At the DFT (r2SCAN) level, Cs2BrClF2 [Cmcm] shows a unit cell volume of 717.8 Å³ and a number of formula units Z of 4. According to r2SCAN+rVV10, WBaC2 [I4/mmm, No. 139] has a unit cell volume of 316.6 Å³ and a number of formula units Z of 4. At the DFT-PBEsol level, Al2Ti5C3 MAX phase shows a unit cell volume (hexagonal axes) of 387.5 Å³ and a number of atoms in the cell of 30. At the DFT-PBEsol level, hexagonal FeGe [P6/mmm] shows a unit cell volume (6 atoms) of 82.67 Å³.